- KNaZn$_{3}$O$_{4}$ in Cm, +2.25% biaxial strain in the (001) plane, other dimensions held: DFT-PBEsol (remark: doubtful) orientationally averaged effective hole mass (harmonic average) 1.039 m_e
- SnGe2Se2Te in Cmc21: SCAN orientationally averaged effective hole mass (harmonic average) 0.121 m_e
- C$_{10}$H$_{14}$MgN$_{4}$O$_{8}$ in P$\bar{1}$, at 1 GPa: rVV10 (remark: doubtful) orientationally averaged effective hole mass (harmonic average) 7.623 m_e
- Zn$_{6}$Cd$_{2}$SeTe$_{7}$ in Pmm2: DFT (LDA) orientationally averaged effective hole mass (harmonic average) 0.158 m_e
- Ca$_{2}$HfO$_{4}$ in I4/mmm: DFT (LDA) orientationally averaged effective hole mass (harmonic average) 1.341 m_e
- CsLi2SbBr6 in R-3: WC orientationally averaged effective hole mass (harmonic average) 2.635 m_e
- BaPtP$_{6}$ in C2/m: TASK orientationally averaged effective hole mass (harmonic average) 0.265 m_e
- B$_{2}$SbAs in Cm, +3% uniaxial strain along [100], other dimensions held: DFT-r2SCAN orientationally averaged effective hole mass (harmonic average) 0.271 m_e, σ (uniaxial, tension positive) 7.598 GPa
- GeIBr$_{2}$ in C2/m, at 1 GPa: DFT (LDA) orientationally averaged effective hole mass (harmonic average) 2.052 m_e
- Se$_{2}$S in P2$_{1}$: GLLB-SC orientationally averaged effective hole mass (harmonic average) 1.094 m_e
- Zn$_{2}$Ga$_{3}$AlO$_{8}$ in R$\bar{3}$m: PBEsol+D3(BJ) (remark: doubtful) orientationally averaged effective hole mass (harmonic average) 1.589 m_e
- yttrium tantalate in P$\bar{4}$m2: mBJ (remark: doubtful) orientationally averaged effective hole mass (harmonic average) 1.532 m_e